Calculated properties

Crystal	Space group	Method	Result
rhombohedral Co₃PtO₆	R3, #146	DFT-r2SCAN	cell volume (hexagonal axes, Z = 3) 295.8 Å³
tetragonal BaMgO₂	P4/mmm, #123	DFT-r2SCAN	cell volume 66.70 Å³; number of atoms in the cell 4
CuHg2GaS4	I-4	DFT-r2SCAN	cell volume 351.7 Å³; number of atoms in the cell 16
chalcopyrite AgInTe₂	-	PET-MAD-S 1.6 (machine-learned potential)	cell volume (Z = 4) 544.9 Å³